Computed values

At the r2SCAN meta-GGA level, Al1 Ca1 Pt2 Sc1 (I-4m2) shows a phonon contribution to the basal-plane electrical resistivity at 300 K of 22.66 micro-ohm cm, a c-axis resistivity due to electron-phonon scattering at 300 K of 21.62 micro-ohm cm, a λ_ep of 0.315 and an electron mean free path at 300 K of 7.617 nm.
According to r2SCAN meta-GGA, Ti2ON2 (P1) has a [011] hole mass of 0.83 mₑ, a hole mass 10° off [101] of 2.7 mₑ and a hole mass 10° off [110] of 5.7 mₑ.
At the r2SCAN+rVV10 level, C11H7N (P2_1) shows an electron effective mass of 4.00 mₑ.
At the r2SCAN with HSE06 band edges level, the W3Lu/a-SiO2 interface (remark: a learned potential made the glass; doubtful) shows a p-type barrier height of 5.757 eV.
At the AM05 level, O2 Ti1 (Pna2_1) shows a lowest Γ-point phonon frequency excluding acoustic modes (imaginary reported as negative) of 10.75 cm^-1.
At the r2SCAN meta-GGA level, Cu1 Pt4 W1 (C2/m) shows a reflectivity (450 nm) of 62 %, a reflectivity (550 nm) of 60 %, a reflectivity (633 nm) of 63 % and a reflectivity (650 nm) of 64 %.
At the r2SCAN meta-GGA level, Au4 La1 Mg2 Y1 (R-3m) shows a lightness (L*) of 81, a CIELAB a* (+ red, − green) of 1, a CIELAB b* (+ yellow, − blue) of 17 and a CIELAB chroma C* of 17.
According to r2SCAN0, Na2AlGaSSe3 (P1) (on the lattice of Cu2AlGaSSe3) has a calculated direct band gap of 4.556 eV.
At the MACE-MPA-0 (machine-learned potential) level, Hf1 O4 Zr1 (Pc) shows an energy of mixing ΔE_mix (reference states: HfO2 and ZrO2, both in space group P21/c) of 1.571 meV per atom.
According to DFT (PBEsol), BaSrGaGe (Amm2) has a formation energy of -0.54 eV atom⁻¹.
At the r2SCAN+rVV10, against HSE06's band edges level, Na on Cd's site in Mg4CdSe5 (P3m1) shows an acceptor ionization energy ΔE_A from the valence band edge of 0.59 eV and a deepest defect transition level, from the nearer of the VBM and CBM of 0.59 eV.
At the r2SCAN meta-GGA level, Pt2Ga (Pnma) shows a DOS(E_F) of 0.37 per eV per atom.
At the r2SCAN meta-GGA level, orthorhombic LaTaO4 shows an elastic stiffness C44 of 58.3 GPa, an elastic stiffness C55 of 105 GPa and an elastic stiffness C66 of 57.9 GPa.
At the r2SCAN meta-GGA level, MoFeP2 (P63/mmc) shows a DOS(E_F) of 0.32 per eV per atom.
At the DFT (PBEsol) level, Pd1 Pt3 Te4 (C2/m) shows a N(E) within ~0.2 eV of E_F of 0.544 states/eV per atom.
According to HSE06 hybrid DFT, Li on Ca's site in CaIn2O4 (Fd-3m) (remark: further charges may be stable) has a donor level (0/1+) above E_v of 0.47 eV, a donor level (0/1+) below E_c of 3.09 eV, an acceptor level (1-/0) above E_v of 0.77 eV and an acceptor level (1-/0) below E_c of 2.79 eV.
At the HSE03 level, the (010) Cu1 In1 Mg1 Te3 surface (Cm) (4.4 Å thick layer) shows an E_vac − E_CBM of 3.41 eV.
At the r2SCAN meta-GGA level, the (11-20) C1 Cr1 Ti1 surface (R3m) (10.3 Å thick layer) shows a work function φ of 3.23 eV.
At the r2SCAN with HSE06 band edges level, a Li dopant on a Cd site in Ag1 Cd1 Cu1 S4 Si1 (I-4) (defect formation energy minimized over growth conditions) shows a formation energy in the 0 charge state with the Fermi level at the valence band maximum of 0.94 eV and a formation energy in the -1 charge state with the Fermi level at the valence band maximum of 1.09 eV.
According to HSE06 hybrid DFT, Ba1 O6 Ta2 (P-31m) has a calculated min. direct gap of 6.14 eV, a calculated E_g (with SOC) of 5.92 eV and a calculated smallest same-k valence-to-conduction gap with SOC of 6.09 eV. Experimentally, Ba1 O6 Ta2 (orthorhombic) has a band gap of 4.1 eV. Experimentally, Ba1 O6 Ta2 (tetragonal, P4/mbm) has a band gap of 3.8 eV.
At the PBEsol+DMFT level, neutral Cr on the Fe site in Cr2 Fe1 Ga1 N1 (P4/mmm) (30-atom simulation cell) shows a largest paramagnetic-state d-shell local moment at long times of 2.794 μ_B and a maximum instantaneous local moment of a d shell of 3.236 μ_B.
According to r2SCAN meta-GGA, the (01-15) Ir2 Ni3 surface (R-3m) has a work function φ of 5.17 eV.
According to r2SCAN+rVV10, the 237Np Mössbauer spectrum of Na2SrNpTe4 (P2/m) has an isomer shift (IS) at the Np site relative to NpAl2 of 5 mm/s.
At the r2SCAN with HSE06's shift level, a-Sc₂O₃-HfO₂-Al₂O₃ (30.5 mol% Sc₂O₃ and 22.1 mol% Al₂O₃, balance HfO₂) (remark: a learned potential made the glass) shows a calculated optical band gap E_g from the Tauc plot of 5.572 eV and an optical constant n at 633 nm of 1.996.
According to r2SCAN meta-GGA, a neutral vacancy on the Fe sublattice in Co7 Fe1 (Fm-3m) (μ_Fe at the Fe-rich limit) has a formation energy of the unrelaxed defect of 2.21 eV and a change in net magnetic moment of -2.1 μ_B.
At the r2SCAN+rVV10 level, As1 Sb2 (C2/m) shows a DOS(E_F) of 0.41 per eV per atom.
At the PET-MAD-S 1.6 (machine-learned potential) level, Hg2 Si1 Te4 (Aem2) shows a formation energy of -0.11 eV atom⁻¹.
At the r2SCAN+rVV10 level, grumiplucite (Bi2HgS4) (C2/m) shows a formation energy relative to the convex hull of 0.0 meV per atom, an atomisation energy per atom of 3.00 eV atom⁻¹, a D_calc of 6.99 g/cm³ and a heat of formation with spin-orbit effects included of -0.316 eV atom⁻¹. When it is measured, the density is 7 g/cm³ (grumiplucite, calculated from X-ray cell).
According to r2SCAN meta-GGA, In1 Mg1 Pd1 Sc1 (F-43m) has a bare plasma frequency ω_pl of 5.44 eV, a Fermi-surface rms average of v_F of 6.22 ×10⁵ m/s and a ρ_0λ product of 11.3 ×10⁻¹⁶ Ω m².
According to r2SCAN meta-GGA, RbPa(PO4)2 (P-3) has a mean Bader basin volume V_Bader of Rb of 28.9 Å³, a mean Bader basin volume V_Bader of Pa of 15.8 Å³, a mean Bader basin volume V_Bader of P of 3.0 Å³ and a mean Bader basin volume V_Bader of O of 18.2 Å³.
According to SevenNet-l3i5 (machine-learned potential), Cr1 Ge2 (P6_222) (keeping the CrSi2 lattice) has a lowest Γ-point phonon frequency excluding acoustic modes (imaginary reported as negative) of 106.4 cm^-1.
According to r2SCAN+U, Ca1 Fe2 O4 (I4_1/amd) has an in-plane (ab) hole effective mass of 6.1 mₑ and a m_h* along c of 14 mₑ.